Calculated properties

With HSE, we obtain for hexagonal Mg<sub>4</sub>PtPdGe<sub>2</sub> (P-6m2) a unit-cell volume (8 atoms) of 141.3 Å³.
Calculations on rhombohedral In<sub>2</sub>Al<sub>3</sub>AsP<sub>4</sub> (R3m) with r²SCAN-L yield a unit-cell volume (hexagonal axes) of 687.1 Å³, a number of atoms in the cell of 30 and a volume per atom of 22.90 Å³.
With r²SCAN, we obtain for hexagonal TaNbC<sub>2</sub> (P-6) a unit-cell volume of 146.8 Å³ and a number of formula units Z of 3.
Calculations on cubic Cs<sub>2</sub>CuAsCl<sub>6</sub> (Fm-3m) with MACE-MPA-0 (machine-learned potential) (remark: doubtful: it relaxed to a cell whose proportions differ from the given one's by over 8%) yield a unit-cell volume of 1129 Å³, a number of atoms in the cell of 40 and a volume per atom of 28.22 Å³.
Calculations on trigonal Pb<sub>2</sub>MgF<sub>6</sub> (P-3) with r²SCAN yield a unit-cell volume of 121.0 Å³ and a number of formula units Z of 1.
Calculations on La7B (C2/m) with r²SCAN yield a unit-cell volume of 4379 Å³ and a number of formula units Z of 16.
Calculations on orthorhombic Y<sub>3</sub>GaO<sub>6</sub> (Cmc2<sub>1</sub>) with HSE yield a unit-cell volume (40 atoms) of 528.2 Å³.
Calculations on tetragonal In<sub>5</sub>Al (P4/mmm) with r²SCAN yield a unit-cell volume (Z = 1) of 147.8 Å³.